First-principles data

r2SCAN meta-GGA gives AgHgF6 (P-1) (remark: with spin-orbit coupling) an energy above competing phases of 38 meV/atom.

r²SCAN+U predicts that Ni2(SO4)3 (C2/c) has a nearest neighbours (S–O) of 1.46 Å and a nearest neighbours (Ni–O) of 2.00 Å.

r²SCAN+rVV10 shifted to the HSE06 gap gives KAuTe2 (P4/mbm) a refractive index at 589 nm (across c) of 3.57 and a refractive index at 589 nm (along c) of 5.48.

HSE06+SOC predicts that holes in Hf2Ru3Sb2 (R3m) has a Seebeck coefficient at 600 K (doping 1e+18 per cm³) of 555 μV/K, a Seebeck coefficient at 600 K (doping 1e+19 per cm³) of 359 μV/K, a Seebeck coefficient at 600 K (doping 1e+20 per cm³) of 178 μV/K and a Seebeck coefficient at 600 K (doping 1e+21 per cm³) of 57 μV/K.

MACE-MPA-0 (machine-learned potential) gives Cu2SnGaP4 (I-4) a lowest optical phonon at the zone centre (negative if imaginary) of 82.04 cm⁻¹.

r2SCAN meta-GGA predicts that Sc5Ti3N8 (R-3m) has a rms displacement along one axis at 298 K (Sc) of 0.053 Å, a rms displacement along one axis at 298 K (Ti) of 0.059 Å and a rms displacement along one axis at 298 K (N) of 0.059 Å.

HSE06 hybrid DFT predicts that Sc2Rh3O8 (C2/m) has a computed least direct gap of 0.25 eV.

r2SCAN meta-GGA predicts that MgSi2 (R-3m) has a resistivity times mean free path along worst axis of 24.9 ×10⁻¹⁶ Ω m².

r²SCAN+rVV10 predicts that Ca2SnGeTe4 (P2/m) has an electron mass (along b) of 0.21 m_e, an electron mass (at 5° from a) of 0.32 m_e and an electron mass (at 5° from the normal to the ab plane) of 1.1 m_e.

DFT (PBEsol) predicts that Cs4CdZnGe2 (C2/m) ((001)-plane biaxial strain: +3%, cell clamped out of plane) has a computed smallest direct gap of 0.340 eV.

r²SCAN+U gives SrCo2(PO4)2 (P-1) a shear modulus of 27.6 GPa, a Young's modulus of 72.3 GPa, a Poisson ratio of 0.31, a density of 3.71 g/cm³, a hydrostatic bulk modulus of 62.6 GPa and a universal anisotropy index of 0.79.

r²SCAN with HSE06 band edges gives V_{S} in ordered ZnSe0.5S0.5 (P3m1) a zero phonon line (hole capture at charge +1) of 1.65 eV, a mean phonon energy (hole capture at charge +1) of 15 meV and a classical barrier to nonradiative capture (hole capture at charge +1) of 0.05 eV.

DFT (PBEsol) predicts that a DyAgTe2(100) slab (P-421m) (3.5 Å thick) has a surface energy of 0.55 J/m2.

r²SCAN+U gives TlCaCeBr6 (P-31c) an energy above hull of 25 meV/atom and a density of 4.13 g/cm³.

r²SCAN+D3(BJ) predicts that ordered Zr0.5Ti0.5Te2 (P2/m) (remark: doubtful) has a density of states within about 0.2 eV of the Fermi level of 0.304 states/eV per atom.

r²SCAN+rVV10 predicts that Hf2VTe4 (C2/m) has a log moment slope with log volume of 1.34 and a hydrostatic bulk modulus of 60.5 GPa.

r2SCAN meta-GGA gives Sr2IrSi3 (Fmmm) an elastic constant (C44) of 31.6 GPa, an elastic constant (C55) of 54.5 GPa and an elastic constant (C66) of 32.0 GPa.

PET-MAD-S 1.6 (machine-learned potential) predicts that AuCuHgSiS4 (I-4) has an energy of formation of -0.38 eV/atom.

r2SCAN meta-GGA gives Pd3Bi2Sb2 (C2/m) an energy of formation of -0.27 eV/atom.

r²SCAN shifted to the HSE06 gap gives CdGaON (Pca21) a refractive index at 589 nm (along a) of 2.39, a refractive index at 589 nm (along b) of 2.56 and a refractive index at 589 nm (along c) of 2.37.

HSE06+SOC gives mobile electrons in jadeite (NaAlSi2O6) (C2/c) a Seebeck coefficient at 300 K (doping 1e+18 per cm³) of -386 μV/K, a Seebeck coefficient at 300 K (doping 1e+19 per cm³) of -197 μV/K and a Seebeck coefficient at 300 K (doping 1e+20 per cm³) of -60 μV/K.

r²SCAN+rVV10 predicts that BaSrW2O8 (I-4m2) (remark: doubtful: it includes the strain energy of another functional's geometry) has an energy of formation of -2.84 eV/atom.

r2SCAN meta-GGA predicts that LiLa2MnSe5 (Cmc21) has a largest spin moment within a sphere of 3.72 μB and a best other order less best altermagnet of -33 meV per magnetic atom.

r²SCAN+rVV10 predicts that SrSnSe2 (Cm) has a mean Bader basin volume (Sr) of 19.4 Å³, a mean Bader basin volume (Sn) of 25.9 Å³ and a mean Bader basin volume (Se) of 36.1 Å³.

HSE06 hybrid DFT predicts that Al_{Zn} in Cu2ZnSiS4 (Pmn21) (remark: further charges may be stable) has a transition level above valence band (+1/0) of 2.31 eV and a transition level below conduction band (+1/0) of 0.36 eV.

r²SCAN+rVV10 with HSE06 band edges gives N_{As} in BaGa2As2 (P21/c) (at (0.29, 0.11, 0.97), Wyckoff 4e, for the growth condition that minimizes the defect's E_f) (remark: further charges may be stable) a formation energy with Fermi level in mid gap of 1.50 eV.

r2SCAN meta-GGA gives a BeAl3As3Se(010) slab (Pmn21) a surface ionization energy of 5.54 eV.

r2SCAN meta-GGA gives TlPt2S3 (P-3m1) a distance to the next valence band of 0.28 eV.

r²SCAN+rVV10 with HSE06 band edges predicts that cubic CaS(100) on cubic PbTiO3(100) has a valence offset (film less substrate) of 1.26 eV and a conduction offset (film less substrate) of 1.95 eV.

r2SCAN meta-GGA gives La5Y3O12 (I212121) a strongest Raman line of 321 cm-1, a strongest Raman line percent of area of 18, a strongest Raman line efficiency of 82 ×10⁻⁹ per cm per sr, a total Raman efficiency of 440 ×10⁻⁹ per cm per sr and a mean electronic permittivity of 3.93.

r2SCAN meta-GGA gives Rb3AsO4 (Pnma) a mean Bader charge (Rb) of 0.86 e, a mean Bader charge (As) of 2.73 e and a mean Bader charge (O) of -1.33 e.

HSE06+SOC predicts that holes in Bi2OSe2 (Cmc21) has a Seebeck coefficient at 600 K (doping 1e+18 per cm³) of 578 μV/K, a Seebeck coefficient at 600 K (doping 1e+19 per cm³) of 382 μV/K, a Seebeck coefficient at 600 K (doping 1e+20 per cm³) of 201 μV/K and a Seebeck coefficient at 600 K (doping 1e+21 per cm³) of 89 μV/K.